Task: estimate the r2SCAN's bands with HSE06's correction to the gap (with spin-orbit coupling) result for strontium dihydride (SrH<sub>2</sub>) (I4/mmm, no. 139) (temperature: 300, doping: 20).
Answer: computed bandgap including spin-orbit coupling (negative if the bands overlap) 1.64 eV